Simulation summary

According to DFT (r2SCAN), La5Pt2Sb (I4/mcm) has an energy above hull of 27 meV/atom, a cohesive energy of 5.25 eV/atom, a states at Fermi level of 0.84 per eV per atom, an unenhanced Sommerfeld coefficient of 15.92 mJ/(mol K²), a density of 8.38 g/cm³ and a formation energy with spin-orbit coupling of -1.046 eV/atom. According to DFT (r2SCAN), Tb5Ir4Ge10 (P4/mbm) (remark: 4f levels left out) has an energy above hull of 8 meV/atom, a states at Fermi level of 0.34 per eV per atom, an unenhanced Sommerfeld coefficient of 15.4 mJ/(mol K²), a density of 10.44 g/cm³ and a formation energy with spin-orbit coupling of -0.848 eV/atom. At the DFT (r2SCAN) level, Ti2CrNiIr2Al2 (P-4m2, no. 115) shows an energy above hull of 0.0 meV/atom, a cohesive energy of 5.67 eV/atom, a states at Fermi level of 0.49 per eV per atom, an unenhanced Sommerfeld coefficient of 9.28 mJ/(mol K²), a density of 9.75 g/cm³ and a formation energy with spin-orbit coupling of -0.801 eV/atom. At the DFT (r2SCAN) level, Y6Zn5Ge (Cmmm, no. 65) shows an energy above hull of 45 meV/atom, a cohesive energy of 3.47 eV/atom, a states at Fermi level of 0.80 per eV per atom, an unenhanced Sommerfeld coefficient of 22.7 mJ/(mol K²) and a density of 5.73 g/cm³. At the DFT (r2SCAN) level, Ti3Si (P6_3/mmc, no. 194) shows an energy above hull of 59 meV/atom, a cohesive energy of 5.16 eV/atom, a states at Fermi level of 0.82 per eV per atom, an unenhanced Sommerfeld coefficient of 7.76 mJ/(mol K²) and a density of 4.61 g/cm³. According to DFT (r2SCAN), YCuAuGe2 (I-4m2, no. 119) has an energy above hull of 50 meV/atom, a cohesive energy of 4.35 eV/atom, a states at Fermi level of 0.20 per eV per atom, an unenhanced Sommerfeld coefficient of 2.35 mJ/(mol K²), a density of 9.03 g/cm³ and a formation energy with spin-orbit coupling of -0.527 eV/atom. At the r²SCAN+rVV10 level, Sr4UN4 (C2/m, no. 12) shows an energy above hull of 30 meV/atom, a cohesive energy of 4.83 eV/atom, a states at Fermi level of 0.19 per eV per atom, an unenhanced Sommerfeld coefficient of 4.05 mJ/(mol K²), a density of 5.27 g/cm³ and a formation energy with spin-orbit coupling of -1.191 eV/atom. At the DFT (r2SCAN) level, Ti2Pt2Cu (P4/mbm, no. 127) shows an energy above hull of 145 meV/atom, a cohesive energy of 5.59 eV/atom, a states at Fermi level of 0.62 per eV per atom, an unenhanced Sommerfeld coefficient of 7.35 mJ/(mol K²), a density of 11.48 g/cm³ and a formation energy with spin-orbit coupling of -0.663 eV/atom. At the DFT (r2SCAN) level, MgTiPt (P-3m1, no. 164) shows an energy above hull of 34 meV/atom, a cohesive energy of 4.78 eV/atom, a states at Fermi level of 0.55 per eV per atom, an unenhanced Sommerfeld coefficient of 3.87 mJ/(mol K²), a density of 8.87 g/cm³ and a formation energy with spin-orbit coupling of -0.749 eV/atom. According to DFT (r2SCAN), CaY4Au5 (P4/mmm, no. 123) has an energy above hull of 37 meV/atom, a cohesive energy of 4.47 eV/atom, a states at Fermi level of 0.55 per eV per atom, an unenhanced Sommerfeld coefficient of 12.8 mJ/(mol K²), a density of 9.88 g/cm³ and a formation energy with spin-orbit coupling of -0.927 eV/atom. According to DFT (r2SCAN), Fe6Pd12Pt (R-3) has an energy above hull of 54 meV/atom, a cohesive energy of 4.49 eV/atom, a states at Fermi level of 0.67 per eV per atom, an unenhanced Sommerfeld coefficient of 30.2 mJ/(mol K²), a density of 11.06 g/cm³ and a formation energy with spin-orbit coupling of -0.122 eV/atom. According to DFT (r2SCAN), Zn6Sb (P4/mmm) has an energy above hull of 93 meV/atom, a cohesive energy of 1.55 eV/atom, a states at Fermi level of 0.32 per eV per atom, an unenhanced Sommerfeld coefficient of 5.25 mJ/(mol K²), a density of 7.03 g/cm³ and a formation energy with spin-orbit coupling of 0.072 eV/atom. At the DFT (r2SCAN) level, Y3Ag2 (P4/mmm, no. 123) shows an energy above hull of 20 meV/atom, a cohesive energy of 3.86 eV/atom, a states at Fermi level of 0.65 per eV per atom, an unenhanced Sommerfeld coefficient of 7.70 mJ/(mol K²) and a density of 6.18 g/cm³. According to DFT (r2SCAN), LaCuZn3 (Cmcm) has an energy above hull of 39 meV/atom, a cohesive energy of 2.75 eV/atom, a states at Fermi level of 0.66 per eV per atom, an unenhanced Sommerfeld coefficient of 7.85 mJ/(mol K²) and a density of 7.06 g/cm³. According to DFT (r2SCAN), CuZn15 (P-6m2, no. 187) has an energy above hull of 6 meV/atom, a cohesive energy of 1.64 eV/atom, a states at Fermi level of 0.18 per eV per atom, an unenhanced Sommerfeld coefficient of 6.7 mJ/(mol K²) and a density of 7.86 g/cm³. At the DFT (r2SCAN) level, La4PtSn (P21/m) shows an energy above hull of 71 meV/atom, a cohesive energy of 4.88 eV/atom, a states at Fermi level of 0.91 per eV per atom, an unenhanced Sommerfeld coefficient of 12.84 mJ/(mol K²), a density of 7.22 g/cm³ and a formation energy with spin-orbit coupling of -0.769 eV/atom. At the DFT (r2SCAN) level, ZnSc4Se3 (Cmmm, no. 65) shows an energy above hull of 45 meV/atom, a cohesive energy of 4.58 eV/atom, a states at Fermi level of 0.33 per eV per atom, an unenhanced Sommerfeld coefficient of 6.16 mJ/(mol K²) and a density of 4.90 g/cm³. At the DFT (r2SCAN) level, Pd5Pt6Ga (Immm) shows an energy above hull of 11 meV/atom, a cohesive energy of 4.96 eV/atom, a states at Fermi level of 1.23 per eV per atom, an unenhanced Sommerfeld coefficient of 34.8 mJ/(mol K²), a density of 16.38 g/cm³ and a formation energy with spin-orbit coupling of -0.175 eV/atom. At the DFT (r2SCAN) level, BaAu8Zn4 (I4/mmm, no. 139) shows an energy above hull of 57 meV/atom, a cohesive energy of 3.04 eV/atom, a states at Fermi level of 0.28 per eV per atom, an unenhanced Sommerfeld coefficient of 8.6 mJ/(mol K²), a density of 13.83 g/cm³ and a formation energy with spin-orbit coupling of -0.320 eV/atom. According to DFT (r2SCAN), BaPtZn (Pnma) has an energy above hull of 51 meV/atom, a cohesive energy of 3.75 eV/atom, a states at Fermi level of 0.32 per eV per atom, an unenhanced Sommerfeld coefficient of 2.31 mJ/(mol K²), a density of 8.63 g/cm³ and a formation energy with spin-orbit coupling of -0.651 eV/atom. At the DFT (r2SCAN) level, Ir4Ga8B (I4_1/acd, no. 142) shows an energy above hull of 0.0 meV/atom, a cohesive energy of 4.92 eV/atom, a states at Fermi level of 0.29 per eV per atom, an unenhanced Sommerfeld coefficient of 9.0 mJ/(mol K²), a density of 11.57 g/cm³ and a formation energy with spin-orbit coupling of -0.487 eV/atom. According to DFT (r2SCAN), LaCuGa2Si (Imm2) has an energy above hull of 51 meV/atom, a cohesive energy of 4.18 eV/atom, a states at Fermi level of 0.25 per eV per atom, an unenhanced Sommerfeld coefficient of 2.90 mJ/(mol K²) and a density of 6.63 g/cm³. Experimentally, DyAl3 (phase not stated) has a density of 5.267 g/cm³ (X-ray density). According to DFT (r2SCAN), DyAl3 (P6_3/mmc, no. 194) has an energy above hull of 6 meV/atom, a states at Fermi level of 0.23 per eV per atom, an unenhanced Sommerfeld coefficient of 2.20 mJ/(mol K²) and a density of 5.30 g/cm³. According to r²SCAN+U+rVV10, Hg2In3TiCl6 (C2/m, no. 12) has an energy above hull of 75 meV/atom, a states at Fermi level of 0.005 per eV per atom, an unenhanced Sommerfeld coefficient of 0.14 mJ/(mol K²), a density of 4.82 g/cm³ and a formation energy with spin-orbit coupling of -1.037 eV/atom. According to DFT (r2SCAN), SrMn4P2 (Cmmm, no. 65) has an energy above hull of 95 meV/atom, a cohesive energy of 3.69 eV/atom, a states at Fermi level of 0.38 per eV per atom, an unenhanced Sommerfeld coefficient of 6.37 mJ/(mol K²) and a density of 5.07 g/cm³. According to DFT (r2SCAN), Y5Sc5Si6 (Amm2, no. 38) has an energy above hull of 9 meV/atom, a cohesive energy of 5.09 eV/atom, a states at Fermi level of 0.58 per eV per atom, an unenhanced Sommerfeld coefficient of 22.1 mJ/(mol K²) and a density of 3.95 g/cm³. According to DFT (r2SCAN), Y6Ni2In (Immm) has an energy above hull of 7 meV/atom, a cohesive energy of 4.40 eV/atom, a states at Fermi level of 0.83 per eV per atom, an unenhanced Sommerfeld coefficient of 17.55 mJ/(mol K²) and a density of 5.49 g/cm³. According to DFT (r2SCAN), NiAuSn4 (P4/mmm, no. 123) has an energy above hull of 73 meV/atom, a cohesive energy of 3.58 eV/atom, a states at Fermi level of 0.44 per eV per atom, an unenhanced Sommerfeld coefficient of 6.24 mJ/(mol K²), a density of 8.88 g/cm³ and a formation energy with spin-orbit coupling of -0.060 eV/atom. At the DFT (r2SCAN) level, LuNiSi3 (Cmmm, no. 65) shows an energy above hull of 0.0 meV/atom, a cohesive energy of 5.27 eV/atom, a states at Fermi level of 0.23 per eV per atom, an unenhanced Sommerfeld coefficient of 2.70 mJ/(mol K²) and a density of 6.76 g/cm³. According to DFT (r2SCAN), Fe2Rh5Ir (I4/mmm, no. 139) has an energy above hull of 32 meV/atom, a cohesive energy of 5.56 eV/atom, a states at Fermi level of 0.88 per eV per atom, an unenhanced Sommerfeld coefficient of 16.64 mJ/(mol K²), a density of 12.58 g/cm³ and a formation energy with spin-orbit coupling of -0.103 eV/atom. At the DFT (r2SCAN) level, PdPt2Au8 (C2/m, no. 12) shows an energy above hull of 18 meV/atom, a cohesive energy of 3.91 eV/atom, a states at Fermi level of 0.29 per eV per atom, an unenhanced Sommerfeld coefficient of 7.5 mJ/(mol K²), a density of 18.61 g/cm³ and a formation energy with spin-orbit coupling of -0.022 eV/atom. According to DFT (r2SCAN), La2Ni4AlP3 (P-4m2) has an energy above hull of 101 meV/atom, a cohesive energy of 5.00 eV/atom, a states at Fermi level of 0.46 per eV per atom, an unenhanced Sommerfeld coefficient of 10.9 mJ/(mol K²) and a density of 6.72 g/cm³.